DFT results

SrCr2SnO6 [R3] by r2SCAN+U and HSE06 -> electronic permittivity 4.54, ionic permittivity 7.56, refractive index 2.13, birefringence 0.052, reflectance below the gap 0.130, electronic polarisability 14.8 Å³ per formula unit
gamma′-AlPt3, under uniaxial strain of -2.25% in the [111] direction by MEAM (force field) -> lowest optical phonon at the zone centre (negative if imaginary) 127.8 cm⁻¹
CuBiO2 [P21/m] by r2SCAN -> shear modulus 22 GPa, Young's modulus 58 GPa
Ni2Co7 [P-31m] by r2SCAN -> wavelength (dip in reflectance) 490 nm, reflectance (dip in reflectance) 58 %
AlCu3La3 [Cmcm] by r2SCAN -> reflectance (450 nm) 56 %, reflectance (550 nm) 65 %, reflectance (633 nm) 63 %, reflectance (650 nm) 64 %
BaNb2O3(PO4)2 [R-3c] by r2SCAN -> gap slope with pressure 69.2 meV/GPa, calculated gap slope with log volume -3.20 eV, calculated least direct gap slope with log volume -3.20 eV, hydrostatic bulk modulus 46.3 GPa
CsSbP2S7 [C2] by r2SCAN+rVV10 -> electron density of states mass 3.0 m_e, effective density of conduction states at 300 K 1.3e+20 per cm³, distance to the next conduction band 0.14 eV, hole mass 3.2 m_e, hole density of states mass 6.8 m_e, effective density of valence states at 300 K 4.5e+20 per cm³
Sr2CaO3 [P-3m1] by SevenNet-l3i5+D3(BJ) (machine-learned potential) -> volume 16.0 Å³/atom